## SrBiO₂I [Cmcm]
r²SCAN, quasi-harmonic to first order, at constant pressure results
heat capacity at constant pressure at room temperature (r2SCAN): 113.0 J/(mol K)

## Mo₆Be₂C₇ [R3̄m]
r²SCAN, quasi-harmonic to first order, at constant pressure, with the electrons' part, if any results
heat capacity at constant pressure at room temperature (r2SCAN): 244 J/(mol K)

## CoNiBeSi [P4/nmm]
r²SCAN, quasi-harmonic to first order, at constant pressure, with the electrons' part, if any results
heat capacity at constant pressure at room temperature (r2SCAN): 85.6 J/(mol K)

## Na2Pd4TlIn [P4/mmm]
r²SCAN, quasi-harmonic to first order, at constant pressure, with the electrons' part, if any results
heat capacity at constant pressure at room temperature (r2SCAN): 201.6 J/(mol K)

## LuNiCd₅ [Cmcm]
r²SCAN, quasi-harmonic to first order, at constant pressure, with the electrons' part, if any results
heat capacity at constant pressure at room temperature (r2SCAN): 179.2 J/(mol K)

## merwinite (Ca₃MgSi₂O₈)
r²SCAN, quasi-harmonic to first order, at constant pressure, with the electrons' part, if any results
heat capacity at constant pressure at room temperature (r2SCAN): 255 J/(mol K)
experiment: heat capacity 60.3 cal/(mol K) (298 K)

## Li₂BeF₄ [Fd3̄m]
r²SCAN+rVV10, quasi-harmonic to first order, at constant pressure, with the electrons' part, if any results
heat capacity at constant pressure at room temperature (r2SCAN): 134.4 J/(mol K)
experiment: Li2BeF4 (R-3): heat capacity 134.7 J/(mol K) (300 K)

## Ca₃ErGa₂ [Pmc2₁]
r²SCAN, quasi-harmonic to first order, at constant pressure, with the electrons' part, if any results
heat capacity at constant pressure at room temperature (r2SCAN): 149.4 J/(mol K)

## MgNi3B2 [P6222]
r²SCAN, quasi-harmonic to first order, at constant pressure, with the electrons' part, if any results
heat capacity at constant pressure at room temperature (r2SCAN): 122.4 J/(mol K)

## TiTaRe2 [Fm-3m]
r²SCAN, quasi-harmonic to first order, at constant pressure results
heat capacity at constant pressure at room temperature (r2SCAN): 95.2 J/(mol K)

## anti-Ruddlesden–Popper Ca4As2O [I4/mmm]
r²SCAN, quasi-harmonic to first order, at constant pressure, with the electrons' part, if any results
heat capacity at constant pressure at room temperature (r2SCAN): 164.5 J/(mol K)

## Tm₃ScNi₈Sn₄ [Pm3̄m]
r²SCAN, quasi-harmonic to first order, at constant pressure, with the electrons' part, if any results
heat capacity at constant pressure at room temperature (r2SCAN): 408 J/(mol K)

## zinc-blende ZnSe [F-43m]
r²SCAN, quasi-harmonic to first order, at constant pressure, with the electrons' part, if any results
heat capacity at constant pressure at room temperature (r2SCAN): 47.6 J/(mol K)
experiment: heat capacity 49 J/(mol K) (300 K)

## Be₂SiS₄ [I4̄2m]
r²SCAN, quasi-harmonic to first order, at constant pressure results
heat capacity at constant pressure at room temperature (r2SCAN): 135.8 J/(mol K)

## Cd(OH)₂ [Pmn2₁]
r²SCAN+D4, quasi-harmonic to first order, at constant pressure, with the electrons' part, if any results
heat capacity at constant pressure at room temperature (r2SCAN): 80.0 J/(mol K)

## YRhB4 [Cmmm]
r²SCAN, quasi-harmonic to first order, at constant pressure, with the electrons' part, if any results
heat capacity at constant pressure at room temperature (r2SCAN): 103.8 J/(mol K)

## HgPtCl₆ [R3̄]
r²SCAN+rVV10, quasi-harmonic to first order, at constant pressure results
heat capacity at constant pressure at room temperature (r2SCAN): 188.8 J/(mol K)

## Ag2ZnBr4 [Fd-3m]
r²SCAN+rVV10, quasi-harmonic to first order, at constant pressure results
heat capacity at constant pressure at room temperature (r2SCAN): 173.6 J/(mol K)

## LaB2C2 [P4/mbm]
r²SCAN, quasi-harmonic to first order, at constant pressure results
heat capacity at constant pressure at room temperature (r2SCAN): 73.5 J/(mol K)

## B20 CoSi [P2₁3]
r²SCAN, quasi-harmonic to first order, at constant pressure, with the electrons' part, if any results
heat capacity at constant pressure at room temperature (r2SCAN): 43.2 J/(mol K)
experiment: heat capacity 10.6 cal/(mol K) (293 K)

## alpha-Al2O3 [R-3c]
r²SCAN, quasi-harmonic to first order, at constant pressure, with the electrons' part, if any results
heat capacity at constant pressure at room temperature (r2SCAN): 80.0 J/(mol K)
experiment: heat capacity 78 J/(mol K) (ceramic, 99% alumina)

## Rb₄BeP₂ [R3̄m]
r²SCAN+rVV10, quasi-harmonic to first order, at constant pressure results
heat capacity at constant pressure at room temperature (r2SCAN): 165.2 J/(mol K)

## Nd₂MgPtO₆ [P2₁/c]
r²SCAN, quasi-harmonic to first order, at constant pressure, with the electrons' part, if any results
heat capacity at constant pressure at room temperature (r2SCAN): 198 J/(mol K)

## Li₅NdB₁₆O₂₈ [P1]
r²SCAN, quasi-harmonic to first order, at constant pressure, with the electrons' part, if any results
heat capacity at constant pressure at room temperature (r2SCAN): 655 J/(mol K)